First-principles data

Calculations on Nb2PdSn (P2_1/m, monoclinic) with DFT (r2SCAN) yield a real part of the dielectric function at 633 nm of -3.3 and an imaginary part of the dielectric function at 633 nm of 27.

Calculations on Pd2Cu (P6_3/mmc, hexagonal) with DFT (r2SCAN) yield a real part of the dielectric function at 633 nm of -7.8 and an imaginary part of the dielectric function at 633 nm of 19.

With DFT (r2SCAN), we obtain for Mg3Pd2In2 (R-3m, rhombohedral) a real part of the dielectric function at 633 nm of -4.0 and an imaginary part of the dielectric function at 633 nm of 20.

Calculations on Sc5Ru4Ga (P4/mmm, tetragonal) with DFT (r2SCAN) yield a real part of the dielectric function at 633 nm of 6.1 and an imaginary part of the dielectric function at 633 nm of 12.

Calculations on Y2Ag3Zn (Pmm2, orthorhombic) with DFT (r2SCAN) yield a real part of the dielectric function at 633 nm of -13 and an imaginary part of the dielectric function at 633 nm of 11.

With DFT (r2SCAN), we obtain for Mg3Au4Sn (Im-3m, cubic) a real part of the dielectric function at 633 nm of -26 and an imaginary part of the dielectric function at 633 nm of 13.

With DFT (r2SCAN), we obtain for Sc5Ni2Pt (I4/mcm, tetragonal) a real part of the dielectric function at 633 nm of -1.9 and an imaginary part of the dielectric function at 633 nm of 16.

Calculations on Ca3Mg4Ag4 (Immm, orthorhombic) with DFT (r2SCAN) yield a real part of the dielectric function at 633 nm of -15 and an imaginary part of the dielectric function at 633 nm of 6.9.

With DFT (r2SCAN), we obtain for La2NiGa2 (C2/m) a real part of the dielectric function at 633 nm of -1.5 and an imaginary part of the dielectric function at 633 nm of 17.

With r2SCAN+rVV10, we obtain for Sn5SbSe4 (I4/m) a real part of the dielectric function at 633 nm of 5.5 and an imaginary part of the dielectric function at 633 nm of 43.

With DFT (r2SCAN), we obtain for Hf3MoC4 (R-3m, rhombohedral) a real part of the dielectric function at 633 nm of 0.18 and an imaginary part of the dielectric function at 633 nm of 15.

With DFT (r2SCAN), we obtain for HfTa3Mn4 (P4/mmm, tetragonal) a real part of the dielectric function at 633 nm of 20 and an imaginary part of the dielectric function at 633 nm of 32.

Calculations on Ag2AuSb (I4/mmm, tetragonal) with DFT (r2SCAN) yield a real part of the dielectric function at 633 nm of -17 and an imaginary part of the dielectric function at 633 nm of 15.

With DFT (r2SCAN), we obtain for Sr2Ir4GeAs3 (P-4m2, tetragonal) a real part of the dielectric function at 633 nm of -3.0 and an imaginary part of the dielectric function at 633 nm of 13.

With DFT (r2SCAN), we obtain for Ti2TaNi2Al5 (P4/mbm) a real part of the dielectric function at 633 nm of -1.9 and an imaginary part of the dielectric function at 633 nm of 21.

With DFT (r2SCAN), we obtain for Sc5Rh4Zn (P4/mmm, tetragonal) a real part of the dielectric function at 633 nm of -5.6 and an imaginary part of the dielectric function at 633 nm of 11.